Calculated properties

Task: estimate the DFT-r2SCAN result for the (111) face of CrB-type nickel monoboride.
Answer: O adsorption energy (r2SCAN) -0.53 eV, C adsorption energy (r2SCAN) 3.09 eV and E_ads(C) − E_ads(O) (r2SCAN) 3.62 eV